Simulation summary

r2SCAN+rVV10 gives Rb2La2NpS6 (space group C2/m, no. 12) a b-axis hole effective mass of 3.6 m0 and an a-axis hole effective mass of 5.3 m0. r2SCAN+rVV10 gives NdH2I (space group R-3m, no. 166) a principal EFG component V_zz at the I site of 8.09 ×10²¹ V/m², an EFG asymmetry parameter η at the I site of 0.00, an I NQCC (absolute value) of 135 MHz and a highest nuclear quadrupole resonance frequency of iodine of 40.4 MHz. r2SCAN predicts that Mg5AgIn6 (space group Immm, no. 71) has a bulk resistivity times mean free path along the axis where the product is largest of 10.8 ×10⁻¹⁶ Ω m². r2SCAN gives Sr5Ga2 (space group Ibam) a principal EFG component V_zz at the Ga site of 0.22 ×10²¹ V/m², an EFG asymmetry parameter η at the Ga site of 1, a Ga NQCC (absolute value) of 0.913 MHz and a highest nuclear quadrupole resonance frequency of gallium of 0.527 MHz.